Q: What does DFT-r2SCAN give for LaRh2SbP (P4/nmm)?
A: The theoretical band gap with spin-orbit coupling is 0.00 eV.

Task: estimate the DFT-r2SCAN result for Y<sub>4</sub>TaN<sub>5</sub> (I4, No. 79).
Answer: theoretical band gap with spin-orbit coupling 0.00 eV

Q: What does DFT-r2SCAN give for Ca3LaAu4 (Im-3m)?
A: The theoretical band gap with spin-orbit coupling is 0.00 eV.

Q: What does DFT-r2SCAN give for Pd<sub>2</sub>PtGe (Fmmm, No. 69)?
A: The theoretical band gap with spin-orbit coupling is 0.00 eV.

Q: What does DFT-HSE06 give for Al7SbSi16O42(O2)3 (P1)?
A: The theoretical band gap with spin-orbit coupling is 5.56 eV.

Q: What does DFT-HSE06 give for BaAuAs (P-6m2, No. 187)?
A: The theoretical band gap with spin-orbit coupling is 0.00 eV.

Task: estimate the DFT-r2SCAN result for La5Pb3C (P63/mcm).
Answer: theoretical band gap with spin-orbit coupling 0.00 eV

Q: What does DFT-HSE06 give for Ca15Mg6Sb4As2S12 (C2/m)?
A: The theoretical band gap with spin-orbit coupling is 1.39 eV.